Simulation summary

Task: estimate the r2SCAN meta-GGA result for Rb4H4Te2O10·10H2O [P-1].
Answer: volume 10.6 Å³ per atom

Q: What does EAM (force field) give for MoTi<sub>4</sub> [I4/m]?
A: The volume is 17.2 Å³ per atom.